Computed values

| formula | symmetry | theory | transverse speed of sound in a polycrystal [km/s] | elastic Debye temperature [K] |
|---|---|---|---|---|
| Sr$_2$AuP | No. 160 | DFT-PBEsol | 1.746 | 185.8 |
| InB$_4$P$_4$Sb | No. 44 | DFT-PBEsol | 4.178 | 559.9 |
| CaMgPb$_2$P$_4$ | No. 40 | MACE-MPA-0 (machine-learned potential) | 1.015 | 111.3 |
| Bi₄KMg₄Rb₃ | I4mm, no. 107 | PET-MAD-S 1.6 (machine-learned potential) | 1.677 | 168.8 |
| ZrAuIn | P-43m | PET-OMAD-S (machine-learned potential) | 1.517 | 179.6 |
| Ba$_2$CdBiAs | No. 36 | DFT-PBEsol | 1.730 | 175.6 |
| YTaN$_2$O | No. 46 | DFT-r2SCAN | 3.516 | 505.1 |
| Ta4ReWMn2 | Pmm2 | DFT-r2SCAN | 2.727 | 364.5 |
| Sr$_2$Ag$_2$ZrSe$_4$S | No. 8 | SevenNet-0+D3(BJ) (machine-learned potential) | 1.820 | 210.7 |
| Cs$_2$Ag$_2$HfSeS$_3$ | No. 1 | MACE-MPA-0 (machine-learned potential) | 1.621 | 170.4 |
| Sn$_4$AsI$_2$Br$_3$ | No. 12 | DFT-PBEsol | 1.445 | 148.8 |
| IrPd$_5$As | No. 123 | DFT-PBEsol | 2.125 | 287.9 |